First-principles data

F6 Na1 Sb1 (P312)
functional: HSE06
magnetic moment: 0.0 μB per atom

H2 O4 S1 (C2/c)
functional: r²SCAN+rVV10
magnetic moment: 0.0 μB per atom

As2 Cu1 In3 Se2 (Pm)
functional: r²SCAN+rVV10
magnetic moment: 0.0 μB per atom

Zr2ReRh (Pm-3m)
functional: r2SCAN
magnetic moment: 0.0 μB per atom

Al2 Pd5 Tl1 (P4/mmm)
functional: r2SCAN
magnetic moment: 0.0 μB per atom

La2 Ni1 O4 (Immm)
functional: r²SCAN+U
magnetic moment: 0.0 μB per atom

Co2 Cu4 Ni1 Pt1 (P4mm)
functional: LDA (VWN)
magnetic moment: 0.5 μB per atom

B4 Co11 Gd3 (P6/mmm)
functional: r2SCAN
remark: the magnetic order is undecided
magnetic moment: 0.6 μB per atom
measured: saturation moment per atom = 0.605 μB